Computed values

crystal & symmetry & theory & remark & result \\
\hline
Cu2 Mg1 Sc2 & P4/mbm, tetragonal & r2SCAN & - & volume of the unit cell (Z = 2) 182.1 Å³ \\
SrLa2AlO4N & I4/mcm & HSE06 & - & unit-cell volume (36 atoms) 531.4 Å³ \\
TaO2 & I41/amd & r2SCAN & - & volume of the unit cell 140.9 Å³; number of formula units Z 4 \\
F1 N1 Pb1 Sr1 & R3m, rhombohedral & SevenNet-0 (machine-learned potential) & doubtful: it relaxed to a cell whose proportions differ from the given one's by over 8% & conventional cell volume (hexagonal axes, Z = 3) 279.9 Å³; volume per atom 23.33 Å³ \\
Ca1 N2 Zr1 & P4/nmm, tetragonal & PBEsol & - & unit-cell volume (8 atoms) 126.2 Å³; volume per atom 15.78 Å³ \\
MgGeO₃ (magnesium metagermanate) & C2/m, monoclinic & PBEsol & - & unit cell volume 217.5 Å³; number of formula units Z 4 \\
TiSiO₄ (titanium orthosilicate) & F-43m, cubic & PBE & - & volume of the conventional unit cell 503.6 Å³; number of atoms in the cell 24 \\
beta-NiZn & Pm-3m & PBEsol & - & cell volume 22.89 Å³; number of atoms in the cell 2 \\
As1 Cd1 Cu1 & I4₁md, tetragonal & PBEsol & - & conventional cell volume (Z = 4) 221.1 Å³ \\
VRh2Ir & Ama2 & PET-OMat-S (machine-learned potential) & - & conventional cell volume (16 atoms) 221.0 Å³; volume per atom 13.81 Å³ \\
CdInBr2F & P21/m & r²SCAN+rVV10 & - & cell volume 272.7 Å³; number of formula units Z 2 \\
Zr4TaB2 & P63/mmc & r2SCAN & - & unit cell volume (Z = 2) 254.8 Å³ \\
Al3 Be4 Li1 N6 & P-3m1, trigonal & r2SCAN & - & cell volume V (Z = 1) 115.2 Å³; volume per atom 8.230 Å³ \\
RuCoNiAl6 & P3m1 & PBE & - & unit-cell volume (9 atoms) 141.9 Å³ \\
Ag2 Ge1 Hg1 S1 Se3 & Cm, monoclinic & HSE06 & - & cell volume 413.3 Å³; number of atoms in the cell 16; volume per atom 25.83 Å³ \\
Zr3ReAl3Si2 & P-62m & HSE06 & - & unit cell volume 154.4 Å³; number of atoms in the cell 9 \\
Ga1 O5 Pt1 Y1 & P2₁2₁2₁, orthorhombic & r²SCAN+U & - & volume of the unit cell (Z = 4) 352.6 Å³ \\
Nb₂C (diniobium carbide) & P-3m1, trigonal & PBE+rVV10L & - & unit cell volume 42.15 Å³; number of atoms in the cell 3 \\
Heusler Co₂ZnGe & - & r2SCAN & - & volume of the unit cell 184.3 Å³; number of formula units Z 4 \\
Hf2ZrPt2Se10 & Cm & HSE06+D3 & - & unit cell volume (30 atoms) 733.6 Å³ \\
tolbachite (CuCl2) & C2/m & r2SCAN & - & conventional cell volume (Z = 2) 137.2 Å³; volume per atom 22.87 Å³ \\
Gd2S3-type yttrium oxide & Pnma, orthorhombic & MACE-MPA-0 (machine-learned potential) & - & unit cell volume (20 atoms) 263.6 Å³; volume per atom 13.18 Å³ \\
rocksalt lanthanum arsenide & Fm-3m, cubic & SCAN & - & volume of the conventional unit cell 237.0 Å³; number of atoms in the cell 8; volume per atom 29.63 Å³ \\
Mg4 O8 Si1 Sn1 & P2/m, monoclinic & rigid-ion Morse (force field) & - & unit-cell volume 143.8 Å³; number of formula units Z 1; volume per atom 10.27 Å³ \\
A15 Cr₃Ru & - & SCAN & - & unit cell volume 94.22 Å³; number of formula units Z 2 \\
Hg1 S3 Zn2 & Cc, monoclinic & r2SCAN & - & conventional cell volume 515.3 Å³; number of atoms in the cell 24 \\
Mo2SSe3 & P21/m & HSE06+D3 & - & unit cell volume 234.3 Å³; number of formula units Z 2; volume per atom 19.53 Å³ \\
Au6 Lu1 Y2 & I4/mmm, tetragonal & r2SCAN & - & cell volume (Z = 2) 369.0 Å³ \\
Ga1 Pt2 Sc1 & P6₃/mmc, hexagonal & r2SCAN & - & cell volume V (8 atoms) 136.5 Å³ \\
C₁₂H₉Br₃N₂Zn & P-1, triclinic & r²SCAN+rVV10 & - & unit-cell volume (Z = 2) 682.0 Å³ \\
S6 Ti3 Tl1 & C2/m, monoclinic & r2SCAN & - & cell volume V (Z = 4) 940.0 Å³ \\
Al3 Gd2 Pt6 & R-3c, rhombohedral & PBE+U & - & cell volume V (hexagonal axes) 1218 Å³; number of formula units Z 6; volume per atom 18.45 Å³ \\